DFT results

Ca2Mn2Si2C (space group C2/m)
functional: DFT-r2SCAN
energy above the convex hull: 70 meV/atom
atomization energy per atom: 4.32 eV per atom
electronic DOS g(E_F): 0.19 per eV per atom
unrenormalised electronic heat capacity coefficient: 3.15 mJ/(mol K²)
density: 3.57 g/cc